Calculated properties

Compound, Space group, Method, Remark, Result, measured
cerium europium copper silicide (CeEuCu4Si4), "P4/mmm, no. 123", r2SCAN, -, formation energy relative to the convex hull 5 meV atom⁻¹; atomisation energy per atom 4.59 eV per atom; mass per unit volume 6.67 g/cm^3, -
Ba3P3N7, "P2/c, no. 13", r2SCAN, -, formation energy relative to the convex hull 0.0 meV atom⁻¹; atomisation energy per atom 4.98 eV per atom; mass per unit volume 5.11 g/cm^3, -
Tl3TbY2Te6, C2/m, r2SCAN+rVV10, 4f levels left out, formation energy relative to the convex hull 0.0 meV atom⁻¹; mass per unit volume 6.96 g/cm^3; DFT+SOC formation energy -1.207 eV per atom, -
Li5Fe5Si7O24, P1, r2SCAN+U, -, formation energy relative to the convex hull 88 meV atom⁻¹; mass per unit volume 2.65 g/cm^3, -
La3CuSiSe7, P63, r2SCAN+rVV10, -, formation energy relative to the convex hull 0.0 meV atom⁻¹; atomisation energy per atom 5.08 eV per atom; mass per unit volume 5.81 g/cm^3, "density = 5.836 g/cm³ (hexagonal, calculated from X-ray cell)"
cesium thallium vanadium bromide (Cs2TlVBr6), "Fm-3m, no. 225", r2SCAN+U+rVV10, -, formation energy relative to the convex hull 30 meV atom⁻¹; mass per unit volume 4.65 g/cm^3; DFT+SOC formation energy -1.437 eV per atom, -
La3O4Br, "Cmcm, no. 63", r2SCAN, -, formation energy relative to the convex hull 0.0 meV atom⁻¹; atomisation energy per atom 6.61 eV per atom; mass per unit volume 5.59 g/cm^3, -
silver gallium sulfide (AgGaS2), "Pmn21, no. 31", r2SCAN, -, formation energy relative to the convex hull 109 meV atom⁻¹; atomisation energy per atom 3.43 eV per atom; mass per unit volume 4.60 g/cm^3, "AgGaS2 (chalcopyrite, I-42d): density = 4.72 g/cm³ (X-ray)"